Simulation summary

| compound | symmetry | functional | remark | total spin moment [μB/formula unit] |
|---|---|---|---|---|
| HfMnAuRh | F-43m, No. 216 | PBEsol | another spin order may be lower | 4.35 |
| Cs2Hg3S4 | Ibam | PBE | - | 0.00 |
| Ti2CoCu | P4/mmm, No. 123 | r²SCAN | doubtful | 0.05 |
| CsBiO2 | P4mm, No. 99 | r²SCAN | - | 0.00 |
| LiIr2O6 | C2/c, No. 15 | r²SCAN | - | 0.97 |
| Ta3N2 | P-31m, No. 162 | r²SCAN | - | 0.00 |
| Ba2PdAl7 | P4mm, No. 99 | r²SCAN | - | 0.00 |
| Pd2Cu13 | P-1 | r²SCAN | - | 0.00 |